[r2SCAN] orthorhombic TiZn2ON2 (Cmc21, No. 36): energy above hull = 18 meV/atom, cohesive energy = 4.58 eV/atom, density = 5.09 g/cm³
[r2SCAN+U] orthorhombic MnSbO4 (Pbcn, No. 60): energy above hull = 11 meV/atom, density = 5.98 g/cm³, formation energy with spin-orbit coupling = -1.811 eV/atom
[r2SCAN+U+rVV10] monoclinic PdCu2Br8 (C2/m, No. 12): energy above hull = 97 meV/atom, density = 4.59 g/cm³
[r2SCAN+U] MnO2 (Pbcn): energy above hull = 18 meV/atom, density = 5.28 g/cm³; vs experimental value: MnO2 (pyrolusite, P42/mnm): density 5 g/cm³
[r2SCAN+U+rVV10] trigonal VTaI6 (P-31m, No. 162): energy above hull = 30 meV/atom, density = 5.72 g/cm³, formation energy with spin-orbit coupling = -0.580 eV/atom
[r2SCAN+U] Ac2TiVO6 (P21/c): energy above hull = 0.0 meV/atom, density = 8.36 g/cm³, formation energy with spin-orbit coupling = -3.446 eV/atom
[r2SCAN] monoclinic NpSr2K2O6 (C2/m, No. 12): energy above hull = 25 meV/atom, cohesive energy = 5.23 eV/atom, density = 4.66 g/cm³, formation energy with spin-orbit coupling = -2.832 eV/atom
[r2SCAN+rVV10] C10H10FeN4O10 (P-1): energy above hull = 119 meV/atom, cohesive energy = 5.08 eV/atom, density = 1.98 g/cm³